Calculated properties

Q: What does DFT-PBEsol give for NaLiY2O4 in C2?
A: The unit cell volume is 207.5 Å³ and the number of formula units Z is 2.